Computed values

| crystal | symmetry | method | result |
|---|---|---|---|
| Mg3MnAu12 | P4/mmm | DFT (r2SCAN) | nearest neighbours (Au–Au) 2.89 Å; nearest neighbours (Mn–Au) 2.89 Å; nearest neighbours (Mg–Au) 2.90 Å |
| tetragonal NiPtZn₂ | I4/mmm, #139 | DFT (r2SCAN) | nearest neighbours (Ni–Zn) 2.59 Å; nearest neighbours (Pt–Zn) 2.59 Å |
| rhombohedral Li₂Ba₂PuO₆ | R3̄m, #166 | DFT (r2SCAN) | nearest neighbours (Li–O) 1.80 Å; nearest neighbours (Pu–O) 2.06 Å; nearest neighbours (Ba–O) 2.85 Å |
| tetragonal YPt₂Al₂ | I4/mmm, #139 | DFT (r2SCAN) | nearest neighbours (Pt–Al) 2.51 Å; nearest neighbours (Y–Pt) 3.15 Å |
| orthorhombic ZrCoAl₃ | Pnma, #62 | DFT (r2SCAN) | nearest neighbours (Co–Al) 2.30 Å; nearest neighbours (Zr–Al) 2.88 Å |
| monoclinic Hg₃H₂As₂O₈ | C2/c, #15 | r2SCAN+rVV10 | nearest neighbours (H–O) 1.03 Å; nearest neighbours (As–O) 1.67 Å; nearest neighbours (Hg–O) 2.08 Å |
| orthorhombic Nb₁₄InSn | Cmmm, #65 | DFT (r2SCAN) | nearest neighbours (Nb–Nb) 2.80 Å; nearest neighbours (Nb–In) 2.89 Å; nearest neighbours (Nb–Sn) 2.89 Å |
| Sr3Ce(CO3)3(PO4) | R3m | r2SCAN+U | nearest neighbours (C–O) 1.28 Å; nearest neighbours (P–O) 1.53 Å; nearest neighbours (Ce–O) 2.39 Å; nearest neighbours (Sr–O) 2.50 Å |
| BaPtAl2 | Cmcm | DFT (r2SCAN) | nearest neighbours (Pt–Al) 2.55 Å; nearest neighbours (Ba–Pt) 3.28 Å |
| orthorhombic K₄Br₂ClF | Imma, #74 | r2SCAN+rVV10 | nearest neighbours (K–F) 2.82 Å; nearest neighbours (K–Cl) 3.04 Å; nearest neighbours (K–Br) 3.14 Å |
| Li2ScTiS4 | P2/m | DFT (r2SCAN) | nearest neighbours (Ti–S) 2.51 Å; nearest neighbours (Sc–S) 2.56 Å; nearest neighbours (Li–S) 2.59 Å |
| orthorhombic NaSiP | Cmcm, #63 | DFT (r2SCAN) | nearest neighbours (Si–P) 2.26 Å; nearest neighbours (Na–P) 2.90 Å |
| hexagonal CaIr₃Ga₂ | P6/mmm, #191 | DFT (r2SCAN) | nearest neighbours (Ir–Ga) 2.51 Å; nearest neighbours (Ca–Ga) 3.20 Å |
| K2NaSb | P63/mmc | r2SCAN+rVV10 | nearest neighbours (Na–Sb) 3.22 Å; nearest neighbours (K–K) 3.59 Å |
| tetragonal BaCaMg | P4/nmm, #129 | DFT (r2SCAN) | nearest neighbours (Ca–Mg) 3.50 Å; nearest neighbours (Ba–Mg) 3.93 Å |
| orthorhombic KCoUSe₃ | Cmcm, #63 | r2SCAN+rVV10 | nearest neighbours (Co–Se) 2.40 Å; nearest neighbours (U–Se) 2.82 Å; nearest neighbours (K–Se) 3.26 Å |
| tetragonal Hf₂Zn₂In | P4/mbm, #127 | DFT (r2SCAN) | nearest neighbours (Zn–Zn) 2.42 Å; nearest neighbours (Zn–In) 2.64 Å; nearest neighbours (Hf–Zn) 2.84 Å |
| rhombohedral CsScTe₂ | R3̄m, #166 | r2SCAN+rVV10 | nearest neighbours (Sc–Te) 2.96 Å; nearest neighbours (Cs–Te) 3.74 Å |
| La4CoO8 | C2/c | r2SCAN+U | nearest neighbours (Co–O) 1.82 Å; nearest neighbours (La–O) 2.28 Å |
| triclinic (NH₄)₂TiP₄O₁₃ | P1̄, #2 | r2SCAN+rVV10 | nearest neighbours (N–H) 1.02 Å; nearest neighbours (P–O) 1.46 Å; nearest neighbours (Ti–O) 1.91 Å |
| orthorhombic Sc₂PdCuAl₄ | Amm2, #38 | DFT (r2SCAN) | nearest neighbours (Cu–Al) 2.48 Å; nearest neighbours (Pd–Al) 2.51 Å; nearest neighbours (Sc–Cu) 2.72 Å; nearest neighbours (Sc–Pd) 2.72 Å |
| monoclinic Ce₄B₄I₅ | C2/m, #12 | r2SCAN+rVV10 | nearest neighbours (B–B) 1.60 Å; nearest neighbours (Ce–B) 2.63 Å; nearest neighbours (Ce–I) 3.23 Å |
| rhombohedral PmBr₂F | R3m, #160 | r2SCAN+rVV10 | nearest neighbours (Pm–F) 2.35 Å; nearest neighbours (Pm–Br) 3.05 Å |
| hexagonal FeNiP | P6̄2m, #189 | DFT (r2SCAN) | nearest neighbours (Fe–P) 2.19 Å; nearest neighbours (Ni–P) 2.34 Å |